{"compound": "cubic Sc2O3", "system": "H interstitial defect adjacent to a H interstitial defect", "method": "DFT-r2SCAN", "metastable ε(2-/-) − Ev [eV]": 1.99}
{"compound": "CaTaO2N", "space_group": "Pmc2_1", "system": "CB electrons", "method": "r2SCAN + SOC", "maximum PF/τ at room temperature with a Seebeck coefficient of at least 100 μV/K in magnitude [×10¹⁰ W/(m K² s)]": 12}
{"compound": "Cs3CuF6", "space_group": "P-1", "method": "DFT-PBEsol", "remark": "doubtful", "CBM effective mass [m_0]": 1.92}
{"compound": "CaSe4Br6", "space_group": "P-1", "method": "r2SCAN+rVV10", "formation energy from the elements [eV/atom]": -0.65}
{"compound": "Fe3Al2B2", "space_group": "Cmmm", "method": "r2SCAN+DMFT at 600 K with a fixed double counting", "magnetic-ion share of the DMFT DOS at the gap edge where that share is smaller (0 if gapless or if a wide band sets the gap) [%]": 0.00}
{"compound": "SnGeMoO6", "space_group": "P42nm", "method": "r2SCAN shifted to the HSE06 gap", "zero-frequency electronic refractive index": 2.20, "high-frequency dielectric constant": 4.84, "refractive index at 589 nm": 2.64, "long-wavelength birefringence": 0.161, "birefringence Δn at 589 nm": 0.543, "direct optical absorption onset E_onset at 1 μm⁻¹ [eV]": 1.99}
{"compound": "Co2GaGe", "space_group": "Fm-3m", "method": "DFT-PBEsol", "mean atomic volume [Å^3/atom]": 11.7}
{"compound": "Pd8SbTe2", "space_group": "C2/m", "method": "DFT-r2SCAN", "reflectance (λ = 450 nm) [%]": 45, "reflectance (λ = 550 nm) [%]": 51, "reflectance (λ = 633 nm) [%]": 56, "reflectance (λ = 650 nm) [%]": 57}